| crystal | symmetry | system | theory | remark | result |
|---|---|---|---|---|---|
| BaRuO4F | No. 2 | - | r²SCAN | - | energy above the ground-state hull 71 meV atom⁻¹; cohesive energy 4.84 eV atom⁻¹; density 4.60 g/cm3 |
| Ca2Ir2Ga3Al | No. 8 | - | r²SCAN | - | lightness in the CIE L*a*b* color space 78; CIELAB a* 3; CIELAB yellow-blue coordinate b* 9; chroma C* 10 |
| Pb2SnHg2Se5 | No. 160 | - | AM05 | - | density of states within about 0.2 eV of the Fermi energy 0.127 states/eV per atom |
| NbNi3/In2AsP(110) interface | - | - | r2SCAN with HSE06 band edges | this method failed its lab check | n-type SBH -0.11 eV; p-type SBH 0.86 eV |
| C8H8BrNS2 | No. 4 | - | HSE06+D3(BJ) | - | calculated E_gap 2.28 eV |
| V4WMo3O22 | No. 9 | - | HSE | - | calculated E_gap 2.47 eV |
| Pt5InTe | P4/mmm | - | r²SCAN | - | Pt 5d orbital occupancy per atom 9.0; band center ε_5d − E_F of occupied Pt states -3.45 eV; In 5s orbital occupancy per atom 1.1; band center ε_5s − E_F of occupied In states -7.26 eV; In 5p orbital occupancy per atom 2.2; band center ε_5p − E_F of occupied In states -4.94 eV |
| CN | No. 58 | +1% uniaxial strain along [010], other dimensions held | r²SCAN | - | elastic strain energy 1.034 meV atom⁻¹; σ_uniaxial (tensile > 0) 5.324 GPa |
| chalcopyrite copper gallium selenide | No. 122 | +0.75% biaxial strain in the (110) plane | GGA-PBEsol | - | elastic strain energy 0.976 meV atom⁻¹; half-trace of the in-plane stress tensor (compression negative) 0.965 GPa |
| Cu3Au7 | No. 12 | - | Meep, on r2SCAN | - | wire-grid ER (193 nm) 16.9 dB; wire grid polariser transmission at 193 nm 26 % |
| LiPaVO5 | No. 15 | - | r²SCAN | - | local magnetic moment on Pa 0.07 μ_B; local magnetic moment on V 0.67 μ_B |
| minyulite (KAl2(PO4)2(OH)·4H2O) | - | - | r2SCAN+rVV10 | - | second-order elastic constant C11 116 GPa; second-order elastic constant C12 55.2 GPa; second-order elastic constant C13 17.6 GPa; second-order elastic constant C22 134 GPa; second-order elastic constant C23 37.6 GPa; second-order elastic constant C33 97.7 GPa |